Simulation summary

PBEsol with spin–orbit coupling gives Zr4Sb2AsP in P-3m1, No. 164 an electron phonon coupling lambda of 0.15, a three lowest branches share of lambda of 21 %, a superconducting temperature of 0.00 K, a superconducting temperature anisotropic of 0.00 K, a Sommerfeld coefficient with phonon enhancement of 6.2 mJ/(K² mol of formula units) and a states of both spins at Fermi level of 0.28 per eV per atom.

r²SCAN gives the cerium iridium boride CeIr2B2 in Fddd, No. 70 a field gradient Vzz (B) of 1.20 ×10²¹ V/m², a field gradient's asymmetry (B) of 0.96, a quadrupole coupling size (B) of 1.17 MHz and a highest NQR line (B) of 0.671 MHz.